Simulation summary

Within SG4, La3Bi2Te [Immm] is found to have a unit-cell volume of 410.1 Å³ and a number of formula units Z of 2.

Within rVV10, HfTiS2Se2 [C2/m] is found to have a unit cell volume of 272.3 Å³ and a number of formula units Z of 2.

Ba2LaO6Ta [C2/m, no. 12] was studied in r²SCAN0, where its unit cell volume (20 atoms) equals 319.8 Å³.

CuPd2Sn [P-6m2, no. 187] was studied in DFT (PBE), where its unit cell volume (4 atoms) equals 75.60 Å³.